Simulation summary

According to LDA+SOC, UNi$_{4}$Al (F$\bar{4}$3m, #216) has a unit cell volume of 305.0 Å³, a number of formula units Z of 4 and a volume per atom of 12.71 Å³.
According to HSE06+D3, antimony(III) telluride (Pnma, #62) has a unit cell volume (20 atoms) of 610.8 Å³.
At the HSE06 level, FrLaO2 (Pna21) shows a unit cell volume of 448.5 Å³ and a number of atoms in the cell of 16.
According to r2SCAN+D3(BJ), Na2LiRhCl6 (R3) has a unit cell volume (hexagonal axes) of 680.5 Å³ and a number of atoms in the cell of 30.
At the r²SCAN level, Ba3HfZr2O9 (P-3m1) shows a unit cell volume (Z = 1) of 221.6 Å³.
At the PBE+D3 level, ordered Mg$_{0.25}$Cd$_{0.25}$Zn$_{0.5}$Te (P$\bar{4}$m2, #115) shows a unit cell volume (8 atoms) of 248.0 Å³ and a volume per atom of 31.00 Å³.
According to GGA-PBEsol, Ti$_{2}$NbB$_{4}$ (Immm, #71) has a unit cell volume of 136.6 Å³ and a number of atoms in the cell of 14.
At the r²SCAN level, AlAg (P4/mmm) shows a unit cell volume of 32.99 Å³, a number of atoms in the cell of 2 and a volume per atom of 16.50 Å³.